According to r²SCAN, Sc3InAl2N6 in P-3m1 (on the lattice of Sc3GaAl2N6) has a calculated direct band gap of 2.431 eV.